DFT results

* monolayer GeS supported on Ti (11-20): r2SCAN+rVV10 (remark: the sheet didn't stay whole) unrelaxed work of separation 8.694 J/m², spacing -0.007 Å, work function of the contact 3.353 eV, change of vacuum level on adding the sheet 1.322 eV
* monolayer Bi2Se3 on Ru(10-11): r2SCAN+rVV10 (remark: the sheet didn't stay whole) unrelaxed work of separation 3.621 J/m², spacing 1.757 Å, work function of the contact 5.068 eV, change of vacuum level on adding the sheet -0.142 eV
* monolayer SnS2 on 1T-TaSe2: r2SCAN+rVV10 unrelaxed work of separation 0.237 J/m², spacing 3.40 Å, work function of the contact 4.82 eV
* monolayer SnSe2 supported on Co (10-10): r2SCAN+rVV10 (remark: the sheet didn't stay whole) unrelaxed work of separation 4.419 J/m², spacing 1.516 Å, work function of the contact 4.783 eV, change of vacuum level on adding the sheet 0.701 eV
* monolayer MoTe2 supported on Sn (101): r2SCAN+rVV10 unrelaxed work of separation 0.410 J/m², spacing 3.298 Å, work function of the contact 4.168 eV, change of vacuum level on adding the sheet 0.051 eV
* monolayer TiS3 supported on IrO2 (110): r2SCAN+rVV10 (remark: the sheet didn't stay whole) unrelaxed work of separation 1.27 J/m², spacing 1.99 Å, work function of the contact 6.00 eV, change of vacuum level on adding the sheet -1.15 eV
* monolayer MoS2 supported on ZrSiSe: r2SCAN+rVV10 unrelaxed work of separation 0.295 J/m², spacing 3.375 Å, work function of the contact 4.911 eV, change of vacuum level on adding the sheet 0.126 eV
* monolayer α-In2Se3 (tetrahedral In down) supported on PtTe2: r2SCAN+rVV10 unrelaxed work of separation 0.303 J/m², spacing 3.043 Å, work function of the contact 4.362 eV, change of vacuum level on adding the sheet 1.304 eV
* monolayer ZrS3 supported on Ir (100): r2SCAN+rVV10 (remark: the sheet didn't stay whole) unrelaxed work of separation 2.86 J/m², spacing 2.05 Å, work function of the contact 5.74 eV, change of vacuum level on adding the sheet -0.788 eV
* monolayer InSe supported on W (110): r2SCAN+rVV10 (remark: the sheet didn't stay whole) unrelaxed work of separation 4.730 J/m², spacing 1.96 Å, work function of the contact 5.030 eV, change of vacuum level on adding the sheet 0.315 eV
* monolayer WSe2 on 1T-TaS2: r2SCAN+rVV10 unrelaxed work of separation 0.353 J/m², spacing 3.198 Å, work function of the contact 5.200 eV, change of vacuum level on adding the sheet -0.193 eV
* monolayer WSSe (S side down) supported on In (101): r2SCAN+rVV10 unrelaxed work of separation 0.424 J/m², spacing 3.16 Å, work function of the contact 3.89 eV, change of vacuum level on adding the sheet -0.354 eV
* monolayer α-In2Se3 (octahedral In down) supported on Ti (0001): r2SCAN+rVV10 (remark: the sheet didn't stay whole) unrelaxed work of separation 6.19 J/m², spacing 1.86 Å, work function of the contact 4.58 eV, change of vacuum level on adding the sheet 0.199 eV
* monolayer SnS2 supported on W (110): r2SCAN+rVV10 (remark: the sheet didn't stay whole) unrelaxed work of separation 7.588 J/m², spacing 1.777 Å, work function of the contact 4.913 eV, change of vacuum level on adding the sheet 0.960 eV
* monolayer SnS2 supported on Al (100): r2SCAN+rVV10 (remark: the sheet didn't stay whole) unrelaxed work of separation 7.218 J/m², spacing 1.297 Å, work function of the contact 4.363 eV, change of vacuum level on adding the sheet 0.677 eV
* monolayer WSSe (Se side down) supported on CoSi2 (111): r2SCAN+rVV10 unrelaxed work of separation 0.372 J/m², spacing 3.247 Å, work function of the contact 5.289 eV, change of vacuum level on adding the sheet 0.390 eV
* monolayer SnS supported on Y (0001): r2SCAN+rVV10 (remark: the sheet didn't stay whole) unrelaxed work of separation 4.296 J/m², work function of the contact 3.367 eV, change of vacuum level on adding the sheet 0.781 eV
* monolayer MoSSe (Se side down) supported on WSi2 (110): r2SCAN+rVV10 unrelaxed work of separation 0.761 J/m², spacing 2.857 Å, work function of the contact 4.329 eV, change of vacuum level on adding the sheet 0.723 eV
* monolayer InSe supported on Nb (110): r2SCAN+rVV10 (remark: the sheet didn't stay whole) unrelaxed work of separation 3.88 J/m², spacing 1.99 Å, work function of the contact 4.72 eV, change of vacuum level on adding the sheet 0.526 eV
* monolayer BiOI supported on Sc (0001): r2SCAN+rVV10 unrelaxed work of separation 1.376 J/m², spacing 2.451 Å, work function of the contact 3.665 eV, change of vacuum level on adding the sheet 0.422 eV
* monolayer GaS on Cu(111): r2SCAN+rVV10 unrelaxed work of separation 0.577 J/m², spacing 2.43 Å, work function of the contact 5.05 eV, change of vacuum level on adding the sheet -0.953 eV
* monolayer α-In2Se3 (octahedral In down) on NiSi2(111): r2SCAN+rVV10 (remark: the sheet didn't stay whole) unrelaxed work of separation 0.669 J/m², spacing 2.514 Å, work function of the contact 4.757 eV, change of vacuum level on adding the sheet -0.714 eV
* monolayer WSSe (Se side down) supported on Ag (100): r2SCAN+rVV10 unrelaxed work of separation 0.653 J/m², spacing 2.79 Å, work function of the contact 4.34 eV
* monolayer WSSe (S side down) supported on IrTe2: r2SCAN+rVV10 unrelaxed work of separation 0.313 J/m², spacing 3.36 Å, work function of the contact 5.119 eV